{"formula": "Mg6S5Te", "sg": "#157", "xc": "TPSS", "remark": "doubtful: it includes the strain energy of another functional's geometry", "energy of mixing from MgTe and MgS in the P63mc structure [meV/atom]": 16.65}